Simulation summary

| formula | space group | case | method | result |
|---|---|---|---|---|
| 10H-ZnS | P63mc | Al on Zn's site, site 2a at 0 0 0.2, in the growth that favours it most | r2SCAN with HSE06 band edges | formation energy with the Fermi level at midgap -0.35 eV |
| monoclinic NiY4Te2Se | P2/m, #10 | - | r2SCAN+rVV10 | N_4d(EF) of Y in states/(eV·Y atom) 0.74; N_3d(EF) of Ni in states/(eV·Ni atom) 0.24; N_5s(EF) of Te in states/(eV·Te atom) 0.005; N_5p(EF) of Te in states/(eV·Te atom) 0.11; N_4p(EF) of Se in states/(eV·Se atom) 0.049 |
| monoclinic Mn2Ca3Si4O14 | C2/c, #15 | - | r2SCAN + SOC | net spin magnetization 0.34 T |
| rhombohedral CuNi8La3 | R3m, #160 | - | r²SCAN | volume per atom 15.1 Å^3/atom |
| trigonal hafnium disulfide (0001)/4H-CdBr2(0001) [4H polytype] interface | - | - | r2SCAN+rVV10 | ideal work of separation (W_sep) 0.22 J/m^2; minimum interfacial distance 3.54 Å; interface dipole 0.09 eV |
| ordered Hf0.5Zr0.5O2 | Cmmm, #65 | mobile electrons | HSE06 + SOC | largest ratio of power factor to scattering time at 300 K 16 ×10¹⁰ W/(m K² s); largest ratio of power factor to scattering time at 600 K 47 ×10¹⁰ W/(m K² s); largest ratio of power factor to scattering time at 900 K 85 ×10¹⁰ W/(m K² s) |
| monoclinic GaAgBa3 | C2/m, #12 | - | r²SCAN | formation energy per atom -0.26 eV atom⁻¹ |
| monoclinic Mn12Zr | C2, #5 | - | r²SCAN | fractional change in magnetic moment per fractional change in volume 0.93; K 67.3 GPa |